DFT-PBEsol run on Mn3Al2Hf (P4/mmm) (remark: doubtful: it relaxed to a cell whose proportions differ from the given one's by over 8%) finished: volume of the conventional unit cell = 81.23 Å³, number of atoms in the cell = 6
DFT-r2SCAN run on ZnSn2O3 (C2/m) finished: volume of the unit cell (Z = 4) = 399.9 Å³, volume per atom = 16.66 Å³